## potassium trithionate (K2S3O6) (Pnma, No. 62)
r2SCAN shifted to the HSE06 gap results
onset of direct absorption at 1 per μm: 5.36 eV
calculated onset above band gap: 0.30 eV
onset of direct absorption at 10 per μm: 6.80 eV
direct absorption at 589 nm: 0.00 per μm
efficiency of an ideal solar cell 0.5 μm thick by direct absorption: 0.0 %

## AgPS2 (R-3, No. 148)
r2SCAN shifted to the HSE06 gap results
onset of direct absorption at 1 per μm: 2.86 eV
calculated onset above band gap: 0.15 eV
onset of direct absorption at 10 per μm: 3.26 eV
direct absorption at 589 nm: 0.00 per μm
efficiency of an ideal solar cell 0.5 μm thick by direct absorption: 6.0 %

## C6H7ClINO4 (P-1, No. 2)
r2SCAN+rVV10 shifted to the HSE06 gap results
onset of direct absorption at 1 per μm: 4.70 eV
calculated onset above band gap: 0.11 eV
onset of direct absorption at 10 per μm: 4.76 eV
direct absorption at 589 nm: 0.00 per μm
efficiency of an ideal solar cell 0.5 μm thick by direct absorption: 0.0 %

## Cs3RbCd2Cl8 (P-3m1, No. 164)
r2SCAN+rVV10 shifted to the HSE06 gap results
onset of direct absorption at 1 per μm: 5.55 eV
calculated onset above band gap: 0.02 eV
onset of direct absorption at 10 per μm: 6.17 eV
direct absorption at 589 nm: 0.00 per μm
efficiency of an ideal solar cell 0.5 μm thick by direct absorption: 0.0 %

## LiPbNpCl6 (P-31c)
r2SCAN+rVV10 shifted to the HSE06 gap results
onset of direct absorption at 1 per μm: 4.29 eV
calculated onset above band gap: 0.64 eV
onset of direct absorption at 10 per μm: 4.50 eV
direct absorption at 589 nm: 0.00 per μm
efficiency of an ideal solar cell 0.5 μm thick by direct absorption: 0.1 %

## Rb2LiCrCl6 (P-3m1, No. 164)
r2SCAN+U+rVV10 shifted to the HSE06 gap results
onset of direct absorption at 1 per μm: 4.36 eV
calculated onset above band gap: 0.23 eV
onset of direct absorption at 10 per μm: 4.63 eV
direct absorption at 589 nm: 0.00 per μm
efficiency of an ideal solar cell 0.5 μm thick by direct absorption: 0.0 %

## CaNiF5 (P21/c, No. 14)
r2SCAN+U shifted to the HSE06 gap results
onset of direct absorption at 1 per μm: 3.75 eV
calculated onset above band gap: 0.24 eV
onset of direct absorption at 10 per μm: 5.16 eV
direct absorption at 589 nm: 0.00 per μm
efficiency of an ideal solar cell 0.5 μm thick by direct absorption: 0.5 %

## CuCrO4 (Imma)
r2SCAN+rVV10 shifted to the HSE06 gap results
onset of direct absorption at 1 per μm: 3.49 eV
calculated onset above band gap: 0.51 eV
onset of direct absorption at 10 per μm: 3.73 eV
direct absorption at 589 nm: 0.00 per μm
efficiency of an ideal solar cell 0.5 μm thick by direct absorption: 1.7 %

## BiInTeO6 (P-31c)
r2SCAN shifted to the HSE06 gap results
onset of direct absorption at 1 per μm: 3.70 eV
calculated onset above band gap: 0.37 eV
onset of direct absorption at 10 per μm: 4.07 eV
direct absorption at 589 nm: 0.00 per μm
efficiency of an ideal solar cell 0.5 μm thick by direct absorption: 0.5 %

## SmCoH6 (R-3m)
r2SCAN shifted to the HSE06 gap results
remark: 4f levels left out
onset of direct absorption at 1 per μm: 3.57 eV
calculated onset above band gap: 0.97 eV
onset of direct absorption at 10 per μm: 3.92 eV
direct absorption at 589 nm: 0.00 per μm
efficiency of an ideal solar cell 0.5 μm thick by direct absorption: 0.7 %

## Ba4BiSbO8 (Cmmm, No. 65)
r2SCAN shifted to the HSE06 gap results
onset of direct absorption at 1 per μm: 3.25 eV
calculated onset above band gap: 0.56 eV
onset of direct absorption at 10 per μm: 3.49 eV
direct absorption at 589 nm: 0.00 per μm
efficiency of an ideal solar cell 0.5 μm thick by direct absorption: 2.0 %

## Ca(NH3)2Cl2 (Imma, No. 74)
r2SCAN+rVV10 shifted to the HSE06 gap results
onset of direct absorption at 1 per μm: 6.53 eV
calculated onset above band gap: 0.06 eV
onset of direct absorption at 10 per μm: 7.53 eV
direct absorption at 589 nm: 0.00 per μm
efficiency of an ideal solar cell 0.5 μm thick by direct absorption: 0.0 %

## BaCuHg2F8 (P-1, No. 2)
r2SCAN shifted to the HSE06 gap results
onset of direct absorption at 1 per μm: 4.14 eV
calculated onset above band gap: 0.40 eV
onset of direct absorption at 10 per μm: 5.49 eV
direct absorption at 589 nm: 0.00 per μm
efficiency of an ideal solar cell 0.5 μm thick by direct absorption: 0.0 %

## calcium zinc oxysulfide (CaZnOS) (Pnma, No. 62)
r2SCAN shifted to the HSE06 gap results
onset of direct absorption at 1 per μm: 4.02 eV
calculated onset above band gap: 0.08 eV
onset of direct absorption at 10 per μm: 5.01 eV
direct absorption at 589 nm: 0.00 per μm
efficiency of an ideal solar cell 0.5 μm thick by direct absorption: 0.0 %

## LiBaGdS3 (C2/m, No. 12)
r2SCAN shifted to the HSE06 gap results
onset of direct absorption at 1 per μm: 3.08 eV
calculated onset above band gap: 0.50 eV
onset of direct absorption at 10 per μm: 3.70 eV
direct absorption at 589 nm: 0.00 per μm
efficiency of an ideal solar cell 0.5 μm thick by direct absorption: 3.6 %

## Rb3Na2PuF9 (P-3m1, No. 164)
r2SCAN shifted to the HSE06 gap results
onset of direct absorption at 1 per μm: 4.78 eV
calculated onset above band gap: 0.93 eV
onset of direct absorption at 10 per μm: 7.51 eV
direct absorption at 589 nm: 0.00 per μm
efficiency of an ideal solar cell 0.5 μm thick by direct absorption: 0.0 %

## LiNi6O6F (I4/mmm, No. 139)
r2SCAN+U shifted to the HSE06 gap results
onset of direct absorption at 1 per μm: 4.92 eV
calculated onset above band gap: 0.44 eV
onset of direct absorption at 10 per μm: 5.12 eV
direct absorption at 589 nm: 0.00 per μm
efficiency of an ideal solar cell 0.5 μm thick by direct absorption: 0.0 %

## CsCeCl4 (Cmcm, No. 63)
r2SCAN+U shifted to the HSE06 gap results
onset of direct absorption at 1 per μm: 6.05 eV
calculated onset above band gap: 1.29 eV
onset of direct absorption at 10 per μm: 7.56 eV
direct absorption at 589 nm: 0.00 per μm
efficiency of an ideal solar cell 0.5 μm thick by direct absorption: 0.0 %

## Tl2PaI2Br4 (C2/m, No. 12)
r2SCAN+rVV10 shifted to the HSE06 gap results
onset of direct absorption at 1 per μm: 4.12 eV
calculated onset above band gap: 1.04 eV
onset of direct absorption at 10 per μm: 5.54 eV
direct absorption at 589 nm: 0.00 per μm
efficiency of an ideal solar cell 0.5 μm thick by direct absorption: 0.4 %

## C9H15N9OZn (Cc, No. 9)
r2SCAN+rVV10 shifted to the HSE06 gap results
onset of direct absorption at 1 per μm: 6.01 eV
calculated onset above band gap: 0.03 eV
onset of direct absorption at 10 per μm: 6.63 eV
direct absorption at 589 nm: 0.00 per μm
efficiency of an ideal solar cell 0.5 μm thick by direct absorption: 0.0 %

## C6H7NO5 (P-1)
r2SCAN+rVV10 shifted to the HSE06 gap results
onset of direct absorption at 1 per μm: 4.29 eV
calculated onset above band gap: 0.07 eV
onset of direct absorption at 10 per μm: 4.37 eV
direct absorption at 589 nm: 0.00 per μm
efficiency of an ideal solar cell 0.5 μm thick by direct absorption: 0.0 %

## Pb2CdSnCl8 (P2/m, No. 10)
r2SCAN+rVV10 shifted to the HSE06 gap results
onset of direct absorption at 1 per μm: 3.92 eV
calculated onset above band gap: 0.44 eV
onset of direct absorption at 10 per μm: 4.06 eV
direct absorption at 589 nm: 0.00 per μm
efficiency of an ideal solar cell 0.5 μm thick by direct absorption: 0.1 %

## CaCo2Si4O12 (C2, No. 5)
r2SCAN+U shifted to the HSE06 gap results
onset of direct absorption at 1 per μm: 3.04 eV
calculated onset above band gap: 0.20 eV
onset of direct absorption at 10 per μm: 3.40 eV
direct absorption at 589 nm: 0.00 per μm
efficiency of an ideal solar cell 0.5 μm thick by direct absorption: 4.3 %

## Na2PmBiS4 (P2/m)
r2SCAN shifted to the HSE06 gap results
remark: 4f levels left out
onset of direct absorption at 1 per μm: 3.01 eV
calculated onset above band gap: 0.37 eV
onset of direct absorption at 10 per μm: 3.62 eV
direct absorption at 589 nm: 0.00 per μm
efficiency of an ideal solar cell 0.5 μm thick by direct absorption: 4.2 %